First-principles data

At the the study of adsorption in HSE06+D4 (starting from r2SCAN's structures) level, the (100) surface of Ruddlesden-Popper Ba2ZrO4 shows a ΔE_ads of F (HSE06-D4) of 0.28 eV.